{"formula": "Mg8IrCu2", "sg": "C2/m, No. 12", "xc": "r2SCAN", "remark": "metallic, and in good metals electrons carry most of the heat", "B/G": 1.98, "longitudinal wave speed cL [km/s]": 4.71, "vt [km/s]": 2.59, "mean acoustic wave velocity [km/s]": 2.88, "Debye temperature θD [K]": 327, "κL,min [W/(m·K)]": 0.80}
{"formula": "WCo3", "sg": "P-6m2", "case": "(10-10) surface, ending in 2 Co over WCo and, on the other side, ending in WCo over 2 Co", "xc": "r2SCAN", "mean E_surf [J/m²]": 2.03, "mean tensile surface stress τ (in-plane average) [N/m]": 1.3}
{"formula": "Ho3Ni2Sn3", "sg": "Cmcm", "xc": "r2SCAN", "elastic shear modulus [GPa]": 53, "Young's modulus of elasticity [GPa]": 133}
{"formula": "Sc2O3(100)/Sr3GeO(010) interface", "xc": "r²SCAN+rVV10", "minimum atom–atom distance between film and substrate [Å]": 1.96}
{"formula": "Y3MgRhIr2In2", "sg": "Amm2, No. 38", "xc": "r2SCAN", "dNN(Mg–Rh) [Å]": 2.71, "dNN(Rh–In) [Å]": 2.72, "dNN(Mg–Ir) [Å]": 2.80, "dNN(Y–Rh) [Å]": 2.96, "dNN(Y–Ir) [Å]": 2.98}
{"formula": "Cd2OS", "sg": "I-42d, No. 122", "case": "free carriers (electrons)", "xc": "HSE06 + spin-orbit coupling", "maximum PF/τ at 300 K [×10¹⁰ W/(m K² s)]": 1.6, "maximum PF/τ at 600 K [×10¹⁰ W/(m K² s)]": 4.3, "maximum PF/τ at 900 K [×10¹⁰ W/(m K² s)]": 7.8}
{"formula": "SrFePoO6", "sg": "C2, No. 5", "xc": "r²SCAN+U", "main component Vzz of the EFG tensor at Po [×10²¹ V/m²]": 18.0, "EFG asymmetry (Po)": 0.58}
{"formula": "a-B0.5Sc0.5O1.29N0.14 deposited on 4H-SiC", "xc": "r²SCAN with hybrid band edges", "remark": "a learned potential made the glass; this method failed a lab check: barrier for electrons", "ΔEc (B0.5Sc0.5O1.29N0.14 relative to 4H-SiC) [eV]": 1.465}
{"formula": "KNa2 (0001)", "sg": "P63/mmc, No. 194", "xc": "r2SCAN", "specific surface energy [J/m²]": 0.2}
{"formula": "BaNi3Zn2", "sg": "P6/mmm, No. 191", "xc": "PBEsol", "intrinsic resistivity at 300 K [μΩ-cm]": 14}
{"formula": "LaZrGe3", "sg": "P63/mmc", "xc": "r2SCAN", "density of states at the Fermi energy [per eV per atom]": 0.25}
{"formula": "TlNdTe2", "sg": "R-3m, No. 166", "xc": "r²SCAN+rVV10", "single-axis rms displacement u_rms (Tl, 298 K) [Å]": 0.150, "single-axis rms displacement u_rms (Nd, 298 K) [Å]": 0.101, "single-axis rms displacement u_rms (Te, 298 K) [Å]": 0.104}